Ba0.5Sr0.5Hf0.75Ti0.25O3/Ba0.5Pb0.5SnO3 on Ba0.5Pb0.5SnO3(001) / a dielectric-dependent hybrid with spin–orbit coupling / VBM of Ba$_{0.5}$Sr$_{0.5}$Hf$_{0.75}$Ti$_{0.25}$O$_3$ relative to Ba$_{0.5}$Pb$_{0.5}$SnO$_3$: -0.137 eV / calculated band gap E$_g$ of Ba$_{0.5}$Sr$_{0.5}$Hf$_{0.75}$Ti$_{0.25}$O$_3$: 4.578 eV / calculated band gap E$_g$ of Ba$_{0.5}$Pb$_{0.5}$SnO$_3$: 3.025 eV
SrGeO$_3$/K$_{0.5}$Na$_{0.5}$Ta$_{0.25}$Nb$_{0.75}$O$_3$, pseudomorphic on SrTiO$_3$(001) / a dielectric-dependent hybrid with spin–orbit coupling / VBM of SrGeO$_3$ relative to K$_{0.5}$Na$_{0.5}$Ta$_{0.25}$Nb$_{0.75}$O$_3$: 0.202 eV / calculated band gap E$_g$ of SrGeO$_3$: 2.206 eV / calculated band gap E$_g$ of K$_{0.5}$Na$_{0.5}$Ta$_{0.25}$Nb$_{0.75}$O$_3$: 3.276 eV
In$_{0.25}$Ga$_{0.75}$N/In$_{0.0625}$Al$_{0.9375}$N, pseudomorphic on GaN(0001) / HSE06 with spin–orbit coupling (remark: this method failed a lab check: barrier for holes) / VBM of In$_{0.25}$Ga$_{0.75}$N relative to In$_{0.0625}$Al$_{0.9375}$N: 0.781 eV
KTaO$_3$/SrHfO$_3$, pseudomorphic on KTaO$_3$(001) / a dielectric-dependent hybrid with spin–orbit coupling / VBM of KTaO$_3$ relative to SrHfO$_3$: 0.172 eV / calculated band gap E$_g$ of KTaO$_3$: 3.775 eV / calculated band gap E$_g$ of SrHfO$_3$: 6.313 eV